According to r2SCAN + SOC, Ca2Sb [I4/mmm] (remark: The undoped crystal's own electrons and holes change the coefficient by 10 μV/K or more up to 10²⁰ per cm³ at 300 K, up to 10²¹ at 600 K and up to 10²¹ at 900 K, and the second set's often at heavier doping and lower temperature too. Those values, of which some even have their sign reversed, hang on the gap, and on giving electrons and holes the same relaxation time. r2SCAN usually makes a gap too narrow. HSE06 gives these bands a gap of 0.43 eV) has a undoped Seebeck coefficient (a, 300 K) of -98 μV/K, a undoped Seebeck coefficient (a, 600 K) of -96 μV/K, a undoped Seebeck coefficient (a, 900 K) of -97 μV/K, a undoped Seebeck coefficient (c, 300 K) of 223 μV/K, a undoped Seebeck coefficient (c, 600 K) of 192 μV/K and a undoped Seebeck coefficient (c, 900 K) of 105 μV/K. At the r2SCAN meta-GGA level, LiLaNiSn [F-43m] shows a nearest neighbours (Li–La) of 2.94 Å and a nearest neighbours (Ni–Sn) of 2.94 Å. At the r2SCAN meta-GGA level, Y3VCo8 [R3m] shows an electrons per atom (filled shells, Y 4d) of 2.4, a band centre from the Fermi level (filled shells, Y 4d) of -2.41 eV, an electrons per atom (filled shells, V 3d) of 3.9, a band centre from the Fermi level (filled shells, V 3d) of -2.30 eV, an electrons per atom (filled shells, Co 3d) of 7.8 and a band centre from the Fermi level (filled shells, Co 3d) of -2.56 eV. According to HSE06 + SOC, hole carriers in Sr2ScNbO6 [C2/m] has a Seebeck coefficient at 300 K (doping 1e+18 per cm³) of 697 μV/K, a Seebeck coefficient at 300 K (doping 1e+19 per cm³) of 499 μV/K, a Seebeck coefficient at 300 K (doping 1e+20 per cm³) of 306 μV/K and a Seebeck coefficient at 300 K (doping 1e+21 per cm³) of 145 μV/K. At the HSE06 hybrid DFT level, Ba3MnAmS6 [R-3c] shows a calculated gap of one spin of 3.19 eV. At the r2SCAN+rVV10 level, Co2PdSn4Se12 [C2/m] shows a volume of 24.5 Å³/atom. According to r2SCAN meta-GGA, Ta2WMn [Pmma] has an absorption of a small sphere in water (400 to 700 nm) of 10 μm²/μm³ and an absorption of a small sphere in water (700 to 1350 nm) of 4.6 μm²/μm³. At the DFT (PBEsol) level, rutile-type CrO2 shows a current weighted mean free path at 300 K of 4.3 nm and a currents spin polarisation towards the majority of 100 %. At the r2SCAN meta-GGA level, YNb2B6 [P6/mmm] shows a resistivity times mean free path along worst axis of 11.8 ×10⁻¹⁶ Ω m². According to r2SCAN meta-GGA, Al2(HPO3)3 [P6_3/m] (at a temperature of 600 K) has a median free path (heat carriers) of 15 nm, a median speed (heat carriers) of 3.5 km/s and a median lifetime (heat carriers) of 3.8 ps. According to HSE06 + SOC, the junction between Al0.5625Ga0.4375As0.1875Sb0.8125 and GaSb, (001) orientation, at the in-plane lattice constant of GaSb has an electron barrier from the first layer into the second of -0.313 eV, a hole barrier from the first layer into the second of -0.319 eV, a calculated first layer's gap of 1.221 eV and a calculated second layer's gap of 0.589 eV. According to r2SCAN meta-GGA, Sc6PtZn3 [P2_1/m] has a resistivity times mean free path along worst axis of 47.3 ×10⁻¹⁶ Ω m² and a spin polarisation of current of -17 %. According to r2SCAN meta-GGA, PtF4 [P212121] has a mean Bader charge (Pt) of 2.05 e and a mean Bader charge (F) of -0.51 e. At the r2SCAN+rVV10 level, TiCr3 [Immm] shows an energy of formation of 0.22 eV/atom. At the r2SCAN with HSE06 band edges level, the point defect C_O in orthorhombic BaTiO3 (Wyck. 4e, frac. coords 0.5 0.24 0.27, defect's lowest-energy growth limit) (remark: By its imaginary polar vibration the perfect crystal would distort at 0 K, and these numbers are for the undistorted form) shows a formation energy with Fermi level at valence band top (charge -1) of 6.46 eV and a formation energy with Fermi level at valence band top (charge -2) of 9.04 eV. According to r2SCAN+U, LiMgVF6 [P4_2nm] has a calculated band gap of 1.84 eV.